r2SCAN predicts that orthorhombic Ti2VC3 [Immm] (remark: 100% if the elements aren't told apart) has a share of the equilibrium shape on its main form of face of 67 %.
r2SCAN gives tetragonal Y4As3S [I4/mmm] (remark: 100% if the elements aren't told apart) a share of the equilibrium shape on its main form of face of 68 %.
r2SCAN+rVV10 predicts that Rb2CuVTe2Se2 [C2/c] has a share of the equilibrium shape on its main form of face of 39 %, a flatness of the equilibrium shape of 1.26 and a sphericity of the equilibrium shape of 0.81.
r2SCAN predicts that orthorhombic Ta3Nb2Re [Cmmm] (remark: 61% if the elements aren't told apart) has a share of the equilibrium shape on its main form of face of 38 %.